| crystal | space group | case | method | remark | result |
|---|---|---|---|---|---|
| BaCa2WN4 | Pmn21 | - | r2SCAN | - | calculated nonpolar reference bandgap 1.26 eV |
| Br6NaO2U2 | Immm | - | r2SCAN+rVV10 | - | E_hull 23 meV per atom; energy of cohesion 4.63 eV per atom; crystallographic density D_x 5.30 g/cm^3; energy of formation including the spin-orbit interaction -2.123 eV per atom |
| AtNSr2 | R-3m | - | r2SCAN+rVV10 | - | atomic volume 28 Å³/atom |
| CuMg5Y | P4/mmm | - | HSE06 | - | atomic volume 23 Å³/atom |
| CdFe2Ti8Zn | I4/mmm | - | r2SCAN | - | D(E) averaged from about 0.4 eV below to about 0.4 eV above E_F 0.704 states/eV per atom; ω_max(Γ) of the simulation cell 344.2 cm^-1; ΔE_mix vs. P4/mmm Ti4FeZn and P4/mmm Ti4FeCd 11.32 meV per atom |
| Bi2Ge2O7 (001) surface | C2/m | terminated by half a plane of Bi, with 3 O beneath, from the bulk band edges | r2SCAN | - | surface electron affinity (EA) 1.7 eV |
| Ni5PtSn2 | I4/mmm | - | SevenNet-l3i5 (machine-learned potential) | - | formation energy per atom -0.2 eV per atom |
| amorphous HfAl2O5 | - | S on O's site, mean over sites | HSE06 | this method failed its lab check; a learned potential made the glass; the carrier often lies away from the defect | trap level E_t − E_v (0/-) 5.34 eV; trap depth E_c − E_t (0/-) 0.39 eV |
| Ca2O8Ti3 | C2/m | oxygen self-interstitial | r2SCAN with HSE06 band edges | further charges may be stable | 300 K emission peak width (FWHM) for capture of a CBM electron by the -1 charge state 0.80 eV |
| yuanjiangite (AuSn) | - | Au 4f7/2 XPS peak | HSE06 | - | BE relative to E_F 83.84 eV |
| AgCu4F7 | Imm2 | - | r2SCAN | - | constant-volume specific heat (Cv, 298 K) 0.533 J/g·K |
| AsFeO | P2_1/c | - | r2SCAN | - | elastic tensor component C44 38.7 GPa; elastic tensor component C55 48.6 GPa; elastic tensor component C66 26.6 GPa; elastic tensor component C15 -15.2 GPa; elastic tensor component C25 -24.9 GPa; elastic tensor component C35 -8.4 GPa |
| Au9Ba3Sn2 | Immm | - | r2SCAN | - | calculated band-gap energy (incl. SOC) 0.00 eV |
| cubic BAs(110) grown on cubic AlP(110) | - | - | r2SCAN+rVV10 with HSE06 band edges | - | barrier height for holes going from BAs to AlP 1.11 eV; barrier height for electrons going from AlP to BAs 0.60 eV |
| rhombohedral Sr2NI(11-20) with an orthorhombic Ag3Sn(100) overlayer | - | - | r2SCAN+rVV10 | this method failed a lab check: work of separation | ideal work of separation (W_sep) 0.831 J m-2 |
| BaCoDy2O5 | Pnma | - | HSE06 | 4f levels left out | calculated electronic band gap 3.9 eV |
| CrMg2Rh9 | P4/mmm | - | r2SCAN | - | mean Bader charge on magnesium atoms 1.62 e; mean Bader charge on chromium atoms 1.06 e; mean Bader charge on rhodium atoms -0.48 e |
| CeRbSe2 (11-20) surface | R-3m | film thickness 4.3 Å | PBEsol | - | mean nearest-neighbor separation 2.938 Å; film thickness measured between the outermost atomic centers 2.519 Å; shortest interatomic distance d_min 2.778 Å |
| CoCuGaO4 | Imma | 300 K | r2SCAN+U | - | wavenumber below which modes carry 50% of the heat in a polycrystal with 100 nm grains 103 cm^-1; wavenumber below which modes carry 90% of the heat in a polycrystal with 100 nm grains 252 cm^-1 |
| O13P4Pb3 | P-1 | - | r2SCAN | - | electron density-of-states effective mass 0.91 m₀; effective density of states in the conduction band at 300 K 2.2e+19 cm⁻³; splitting between the lowest and second-lowest conduction bands 0.34 eV; hole mass 4.4 m₀; hole DOS effective mass 5.9 m₀; valence band effective density of states N_v at 300 K 3.6e+20 cm⁻³ |
| Mn2Nb2O9Zn2 | P-3c1 | - | r2SCAN+U | - | maximum phonon wavenumber 784 cm^-1; phonon band centre 332 cm^-1; Θ_D from the first moment of the phonon DOS 638 K; largest phonon band gap 0 cm^-1; phonon zero-point energy E_ZP 61.8 meV per atom; constant-volume specific heat (Cv, 298 K) 0.517 J/g·K |
| Cd3MnTe4 | I-42m | temperature: 300 | r2SCAN | - | four-phonon contribution to the total scattering rate of heat-carrying phonons at 300 K (BTE, r2SCAN) 27.3 %; phonon mean free path at 50% cumulative lattice thermal conductivity at 300 K (BTE, r2SCAN) 219.0 nm; lattice thermal conductivity enhancement on isotopic purification at 300 K (r2SCAN) 1.06 % |
| chalcopyrite As2CdSi | - | mobile holes (h⁺) | HSE06 + SOC | - | thermoelectric power at 600 K and a carrier density of 1e+18 cm⁻³ 528 uV/K; thermoelectric power at 600 K and a carrier density of 1e+19 cm⁻³ 340 uV/K; thermoelectric power at 600 K and a carrier density of 1e+20 cm⁻³ 193 uV/K; thermoelectric power at 600 K and a carrier density of 1e+21 cm⁻³ 93 uV/K |
| P2Se6Sn2 | P2_1/c | 300 K | r2SCAN+rVV10 | - | lattice thermal conductivity along the a axis 0.58 W/m·K; κ_L along b 0.41 W/m·K; κ_L,c 0.50 W/m·K |